DFT results

monoclinic IrNb₂Te₆ [C2/m]; r²SCAN+rVV10; energy per unit area required to peel a layer from the bulk 31.2 meV/Å^2; energy per atom required to isolate a layer from the bulk 129 meV per atom; exfoliation energy E_exf referenced to a more stable stacking sequence 32.0 meV/Å^2; N(E_F) of the monolayer 0.56 per eV per atom; work function of the layer 5.11 eV